compound; symmetry; case; functional; remark; result
Ag3AsSe4; P-43m, No. 215; -; r2SCAN+rVV10; -; "nearest neighbours (As–Se) 2.38 Å; nearest neighbours (Ag–Se) 2.62 Å"
CaAuAs; P6_3/mmc, No. 194; valence-band holes; r2SCAN with spin–orbit coupling; The undoped crystal's own electrons and holes change the coefficient by 10 μV/K or more up to 10²⁰ per cm³ at 300 K, up to 10²⁰ at 600 K and up to 10²⁰ at 900 K, and the second set's often at heavier doping and lower temperature too. Those values hang on the overlap, and on giving electrons and holes the same relaxation time. r2SCAN can close a real gap; "Seebeck coefficient at 300 K (doping 1e+18 per cm³) 30 μV/K; Seebeck coefficient at 300 K (doping 1e+19 per cm³) 30 μV/K; Seebeck coefficient at 300 K (doping 1e+20 per cm³) 21 μV/K; Seebeck coefficient at 300 K (doping 1e+21 per cm³) 14 μV/K"
Li6Mg2SnSe6; R-3; -; r2SCAN; -; bulk modulus 45 GPa
Cs6Ag2O; P6_3mc, No. 186; -; r2SCAN; -; energy of formation -0.32 eV/atom
La4MgZn5; P4/mmm, No. 123; -; r2SCAN; -; "interband ε2 (3 eV) 7.3; interband ε2 (5 eV) 6.0"
Na3Ca2PuO6; C2/m, No. 12; -; r2SCAN; -; "energy above hull 0.0 meV/atom; cohesive energy 5.00 eV/atom; density 4.95 g/cm³; formation energy with spin-orbit coupling -2.723 eV/atom"
RbKTl2Te2; P-3m1, No. 164; -; r2SCAN+rVV10; -; "electron density of states mass 1.9 m_e; effective density of conduction states at 300 K 6.6e+19 per cm³; distance to the next conduction band 0.65 eV; hole mass 0.55 m_e; hole density of states mass 1.3 m_e; effective density of valence states at 300 K 3.8e+19 per cm³"
RbIrTe2; P6_3/mmc, No. 194; -; PBEsol; -; "hole mass (harmonic mean over directions) 0.730 m_e; shear modulus (Hill average) 25.08 GPa; Young's modulus (Hill average) 64.10 GPa; elastic constant C11 109.6 GPa; elastic constant C12 43.08 GPa"
Sr6(BP4O16)(PO4); I-4c2, No. 120; -; r2SCAN; -; "electron density of states mass 0.57 m_e; effective density of conduction states at 300 K 1.1e+19 per cm³; distance to the next conduction band 1.09 eV; hole mass 34 m_e; hole density of states mass 15 m_e; effective density of valence states at 300 K 1.4e+21 per cm³"
C12H13N3O; P-1, No. 2; -; r2SCAN+rVV10 shifted to the HSE06 gap; -; "onset of direct absorption at 1 per μm 3.97 eV; calculated onset above band gap 0.04 eV; onset of direct absorption at 10 per μm 4.18 eV; direct absorption at 589 nm 0.00 per μm; efficiency of an ideal solar cell 0.5 μm thick by direct absorption 0.0 %"
Gd2AlGe2; C2/c; -; r2SCAN; -; "shear modulus 54.2 GPa; Young's modulus 133 GPa; Poisson ratio 0.23; density 7.46 g/cm³; hydrostatic bulk modulus 81.4 GPa; universal anisotropy index 0.15"
Cmcm ScGe2(010) on Fd-3m La2Zr2O7(110); -; -; r2SCAN+rVV10; -; "shortest distance across 1.99 Å; interface dipole 1.06 eV"
ZnMnTeO6; P-31c, No. 163; -; r2SCAN+U; -; "highest phonon frequency 725 cm-1; mean phonon frequency 407 cm-1; Debye temperature of the mean phonon frequency 781 K; widest phonon gap 64 cm-1; zero point energy 75.7 meV/atom; isochoric specific heat at 298 K 0.466 J/(g K)"
orthorhombic CaZrO3; -; Al-on-Zr substitution; r2SCAN with HSE06 band edges; further charges may be stable; "unpaired electrons (charge +3) 0.00; unpaired electrons (charge 0) 1; unpaired electrons (charge -1) 0.00"
Ba2GeAs2; P2_1/c, No. 14; S-on-As substitution, Wyckoff 4e, fractional coordinates (0.24, 0.6, 0.66), defect formation energy minimized over allowed chemical potentials; r2SCAN+rVV10 with HSE06 band edges; further charges may be stable; formation energy with Fermi level in mid gap 1.23 eV
ZrCu2Ga; Fm-3m, No. 225; -0.75% axial strain in the [111] direction; r2SCAN; -; volume 14.7 Å³/atom